Simulation summary

## Rb₃BaNi₂F₉ (space group P3̄m1)
r2SCAN+U results
quadrupole coupling size (Ni): 0.520 MHz
highest NQR line (Ni): 0.260 MHz

## Zn2WO4 (space group C2/c), O vacancy, site 8f at 0.15 0.29 0.68, in the growth that favours it most
r2SCAN with HSE06 band edges results
formation energy with Fermi level in mid gap: 2.19 eV